Simulation summary

compound, space group, system, method, result
film of Al2O3(01-12) (R-3c) on HfO2(001) (Pbca), -, -, r2SCAN+rVV10 with HSE06 band edges, valence offset (film less substrate) -0.28 eV; conduction offset (film less substrate) 1.90 eV
Sr2InTeSe5, "Cmc2_1, no. 36", -, r2SCAN+rVV10, density 5.31 g/cm³
IrPd, "P-6m2, no. 187", -, LDA, "density of states within about 0.2 eV of the Fermi level 1.633 states/eV per atom; mean Fermi velocity 2.982 10⁵ m/s; Drude plasma energy (mean over directions) 6.629 eV; Drude plasma energy (in the basal plane) 6.610 eV; Drude plasma energy (along c) 6.667 eV; resistivity times mean free path, ρλ (mean over directions) 5.231 10⁻¹⁶ Ω m²"
CuBe2CoO4, P-3m1, temperature: 300, Boltzmann equation in the hybrid HSE06, "mean lattice thermal conductivity at 300 K by the Boltzmann equation in HSE06 124.83 W/(m K); lattice thermal conductivity in its worst direction at 300 K by the Boltzmann equation in HSE06 62.89 W/(m K); ratio of the best direction's lattice thermal conductivity to the worst's at 300 K by the Boltzmann equation in HSE06 2.48; mean width of the phonons, as a share of their frequency, at 300 K by the Boltzmann equation in HSE06 0.33 %; share of the lattice thermal conductivity that is tunnelling between modes at 300 K by the Boltzmann equation in HSE06 0.12 %"
Ag on Si(001), -, -, r²SCAN, interface energy 0.939 J/m²
GaAlTe3, "Cc, no. 9", -, r2SCAN+rVV10 and r2SCAN, largest shear thickness coupling k2 0.6 %; largest clamped film e31f 0.13 C/m²; largest harvesting figure 0.17 GPa
Fe2PtCu, "P4/mmm, no. 123", -, r2SCAN + SOC, "orbital moments (spins along c, Pt) 0.081 μB; orbital moments (spins along a, Pt) 0.083 μB"
Tb2Ru3Ge5, "Ibam, no. 72", -, r²SCAN, mean Bader basin volume (Tb) 16.6 Å³; mean Bader basin volume (Ru) 19.0 Å³; mean Bader basin volume (Ge) 17.1 Å³